| Compound | Symmetry | Case | measured | Theory | Remark | Result |
|---|---|---|---|---|---|---|
| amorphous Al0.9Ba0.1O1.45 on a GaN substrate | - | - | - | r2SCAN with hybrid band edges | a learned potential made the glass | hole barrier 1.23 eV |
| Ba2Bi2O2Se3 | C2/m | - | - | r2SCAN + spin-orbit coupling | - | valence spin splitting 0.00 meV; valence spin splitting coefficient α 0.00 eV Å; conduction spin splitting 0.00 meV; conduction spin splitting coefficient α 0.00 eV Å |
| Nd5Tl3 | I4/mcm | - | - | DFT-r2SCAN | - | resistivity times mean free path along worst axis 60.1 ×10⁻¹⁶ Ω m²; spin polarisation of current -20 % |
| Ac4CaS7 | Cm | - | - | r2SCAN+rVV10 | - | formation energy -2.48 eV per atom |
| Cd5STe4 | I-4 | +1.12% shear strain between [001] and [110] | - | Stillinger-Weber (force field) | - | lowest optical phonon at the zone centre (negative if imaginary) 73.60 cm⁻¹ |
| F6NpZn | Fm-3m | - | - | r2SCAN+U | - | energy above hull 49 meV/atom; density 4.71 g/cm³ |
| C16H12N2O8 | P-1 | sulfur on the oxygen site, 2i position, fractional coordinates 0.25, 0.5, 0.7 | - | DFT-HSE06 | - | transition level above valence band (+1/0) 0.07 eV; transition level below conduction band (+1/0) 3.18 eV |
| InMg2Ta | P4/mmm | cell parameters taken from Mg2HfIn | - | DFT-PBEsol | - | resistivity from phonons at 300 K (in the basal plane) 15.72 μΩ cm; resistivity from phonons at 300 K (along c) 15.45 μΩ cm; electron-phonon coupling constant λ 0.173; electrons' mean free path at 300 K 13.14 nm |
| Cr2Mn3O24P6Sn | P1 | - | - | r2SCAN+U | - | energy above hull 95 meV/atom; density 3.68 g/cm³; formation energy with spin-orbit coupling -2.290 eV/atom |
| CsSrRuCl6 | P312 | - | - | r2SCAN+rVV10 shifted to the HSE06 gap | - | refractive index at long wavelengths 1.69; electronic permittivity 2.87; refractive index at 589 nm 1.74; birefringence at long wavelengths 0.016; birefringence at 589 nm 0.039; onset of direct absorption at 1 per μm 2.29 eV |
| GaNi9Sn2 | P4/mmm | - | - | DFT-r2SCAN | - | states at the Fermi level 0.50 per eV per atom |
| BeLiP | P4/nmm | silicon on the phosphorus site | - | r2SCAN with HSE06 band edges | - | unpaired electrons (charge +1) 0.00; unpaired electrons (charge 0) 1; unpaired electrons (charge -1) 0.00 |
| Hf6RuSn2 | P-62m | - | - | DFT-r2SCAN | - | electrons per atom (filled shells, Sn 5p) 3.0; band centre from the Fermi level (filled shells, Sn 5p) -3.12 eV |
| CrMoRh2 | I4/mmm | - | - | r2SCAN + spin-orbit coupling | - | orbital moments (spins along c, Mo) -0.026 μB |
| B4 magnesium selenide | - | - | MgSe (zinc blende, F-43m): band gap = 4.05 eV (300 K) | DFT-HSE06 | - | computed least direct gap 3.65 eV; computed band gap with spin-orbit coupling 3.54 eV |
| Am3CeCr4O12 | Pm | - | - | r2SCAN+U | One compound that might be among its lowest competing phases, Ce5Am11O24 (structure by analogy, space group P1, with 40 atoms in its primitive cell), went uncalculated, so the energy above the hull may be too low | energy above hull 0.0 meV/atom |
| ordered K0.5Na0.5ZnP | P-3m1 | - | - | DFT-r2SCAN | - | energy above hull 0.0 meV/atom; cohesive energy 2.51 eV/atom; density 3.21 g/cm³ |
| ordered Cd0.2Zn0.8Te0.8S0.2 | Imm2 | nitrogen on the sulfur site, in the growth environment that most promotes this defect | - | r2SCAN+rVV10 with HSE06 band edges | - | formation energy with Fermi level in mid gap 1.38 eV |
| Ag2Sn2Te3 | P21/c | - | - | r2SCAN+rVV10 | - | shear modulus 10 GPa; Young's modulus 29 GPa |
| orthorhombic AlInN2(010) [wurtzite (10-10)] covered by cubic Nb(100) | - | - | - | r2SCAN+rVV10 | - | shortest distance across 2.07 Å; interface dipole -0.0325 eV |
| Al5CoNi4 | P3m1 | - | - | DFT-PBEsol | - | density of states within about 0.2 eV of the Fermi level 0.695 states/eV per atom; spin polarisation near the Fermi level -21.80 %; largest spin moment on one atom 1.105 μB |
| cubic SrHfO3 | Pm-3m | - | - | DFT-r2SCAN | - | bulk modulus 175 GPa |
| Ta4Ru5Sn | P4/mmm | - | - | DFT-r2SCAN | - | formation energy -0.30 eV per atom |
| MnTiVW | F-43m | - | - | DFT-r2SCAN | - | electrons per atom (filled shells, Ti 3d) 2.9; band centre from the Fermi level (filled shells, Ti 3d) -1.80 eV; electrons per atom (filled shells, V 3d) 4.0; band centre from the Fermi level (filled shells, V 3d) -1.60 eV; electrons per atom (filled shells, W 5d) 5.1; band centre from the Fermi level (filled shells, W 5d) -2.47 eV |